Calculated properties

r2SCAN+U run on orthorhombic RbSrTiF6 (space group Imma) finished: Θ_CW = 6.1 K